Computed values

chalcopyrite CuBSe2 in I-42d was studied in AMSET without the carriers' screening of phonons (r2SCAN's bands fitted to HSE06's, with spin-orbit coupling), where its ratio of POP to total scattering rate for electrons in the pristine crystal at T = 600 K equals 91 %, its n-type power factor anisotropy at 600 K (AMSET, best-axis peak over worst-axis value at the same doping) equals 1.3, its AMSET-calculated best-axis power factor (PF) at 600 K, maximized over electron concentration equals 49.5 μW/(cm K²), its electrical conductivity σ calculated with AMSET for 10¹⁹ cm⁻³ electron doping at 600 K equals 150 S/cm and its μn from AMSET at 600 K and 10¹⁹ electrons/cm³ equals 93 cm²/Vs.

Within AMSET without the carriers' screening of phonons (r2SCAN's bands fitted to HSE06's, with spin-orbit coupling), Cu2CdSiSe2S2 in C2 is found to have a ratio of POP to total scattering rate for electrons in the pristine crystal at T = 600 K of 94 %, an n-type power factor anisotropy at 600 K (AMSET, best-axis peak over worst-axis value at the same doping) of 1.2, an AMSET-calculated best-axis power factor (PF) at 600 K, maximized over electron concentration of 5.5 μW/(cm K²), an electrical conductivity σ calculated with AMSET for 10¹⁹ cm⁻³ electron doping at 600 K of 144 S/cm and a μn from AMSET at 600 K and 10¹⁹ electrons/cm³ of 90 cm²/Vs.